Simulation summary

At the DFT (r2SCAN) level, La4ZrSn3 in I4/mcm shows a theoretical band-gap energy of 0.00 eV. At the r2SCAN+rVV10 shifted to the HSE06 gap level, KPaTe2Cl in P21/m shows a theoretical absorption onset relative to the band gap of 0.10 eV, a lowest photon energy with direct absorption coefficient α_dir ≥ 10 μm⁻¹ of 3.72 eV, a 589 nm absorption coefficient due to k-conserving transitions of 0.00 per μm and an ideal PCE at 0.5 μm absorber thickness (direct transitions only) of 11.1 %.